Gd₅Ge₃O (space group P6₃/mcm) was studied in r2SCAN meta-GGA, where its magnetic moment per formula unit equals 36.06 μB.

MoVS₂Te₂ (space group P6̄m2) was studied in DFT-LDA, where its magnetic moment per formula unit equals 0.00 μB.

AlB2-type uranium diboride was studied in vdW-DF3-opt2, where its magnetic moment per formula unit equals 0.00 μB.

MnTa2O6 (space group P42/mnm) was studied in HSE06 hybrid DFT, where its magnetic moment per formula unit equals 0.00 μB.

Within r2SCAN meta-GGA, AlCuZr (space group Imma) is found to have a magnetic moment per formula unit of 1.05 μB.

Within r2SCAN meta-GGA, Os₃Sc₃GeSi₂ (space group P6̄2m) is found to have a magnetic moment per formula unit of 0.00 μB.

Within r2SCAN meta-GGA, MoCo2 (space group Fd-3m) (remark: another spin order may be lower) is found to have a magnetic moment per formula unit of 4.09 μB.

Within r²SCAN+U, CoNi₂MgO₆ (space group R3) is found to have a magnetic moment per formula unit of 0.00 μB.

Within r2SCAN meta-GGA, Rh₄CaKAs₄ (space group Cmmm) is found to have a magnetic moment per formula unit of 0.00 μB.

triclinic Cu₄O₉As₂ was studied in r2SCAN meta-GGA, where its magnetic moment per formula unit equals 0.00 μB.

Ti₂ZrGe (space group Cmcm) was studied in r2SCAN meta-GGA, where its magnetic moment per formula unit equals 0.00 μB.

NiO₈ICl (space group R3) was studied in DFT-LDA (remark: another spin order may be lower), where its magnetic moment per formula unit equals 2.00 μB.

Within r²SCAN+rVV10, Y6GaTe3S2 (space group C2/m) is found to have a magnetic moment per formula unit of 0.00 μB.

Within r2SCAN meta-GGA, W₃NaC₂N₂ (space group R3m) is found to have a magnetic moment per formula unit of 0.00 μB.

Ni₂TaSe₃ (space group P2₁/m) was studied in r²SCAN+rVV10, where its magnetic moment per formula unit equals 0.00 μB.

Na2ZnGeO4 (space group Pc) was studied in r²SCAN+rVV10, where its magnetic moment per formula unit equals 0.00 μB.